anisotropic Eliashberg theory in r²SCAN predicts that Ti2Nb3Cu2 (I4/mmm) (spin-orbit: if heavy) has a superconducting transition temperature from anisotropic Eliashberg theory in r2SCAN, including any correction for spin-orbit coupling of 9.7 K.
PBEsol+SOC predicts that NiPt2Co (P4/mmm) has a total magnetic moment per atom of 0.84 μB/atom.
DFT-r2SCAN gives Hf2Fe12P7 (P-6) a net spin moment with SOC of 0.27 μB per formula unit.
DFT-r2SCAN gives tantalum dioxide (Pbca) (300 K) a phonon frequency at which cumulative κ_lat reaches 50% of the total of 66 cm⁻¹ and a phonon frequency at which cumulative κ_lat reaches 90% of the total of 196 cm⁻¹.
r²SCAN+U predicts that Ni3O2(BO3) (Pbam) has a free-carrier plasma frequency of 0.79 eV, a vF,rms of 1.26 ×10⁵ m/s, an interconnect figure of merit ρλ of 107 ×10⁻¹⁶ Ω m², a minimum plasma energy ħω_p of 0.51 eV, an ωp,max of 0.92 eV and a ρλ along the most favorable axis of 83.1 ×10⁻¹⁶ Ω m².
r²SCAN + spin-orbit coupling predicts that electrons in GeO (Pbcm) has a thermopower S with 1e+18 carriers/cm³ at 600 K of -624 μV/K, a thermopower S with 1e+19 carriers/cm³ at 600 K of -426 μV/K, a thermopower S with 1e+20 carriers/cm³ at 600 K of -235 μV/K and a thermopower S with 1e+21 carriers/cm³ at 600 K of -89 μV/K.
DFT-r2SCAN gives Ag3O2(CO3)2 (P2_1/c) an average volume per atom of 13.3 Å³ per atom.
DFT-r2SCAN predicts that ErCo(CN)6 (P6_3/mmc) has an Er RMS displacement per axis at 298 K of 0.084 Å, a Co RMS displacement per axis at 298 K of 0.086 Å, a C RMS displacement per axis at 298 K of 0.121 Å and a N RMS displacement per axis at 298 K of 0.161 Å.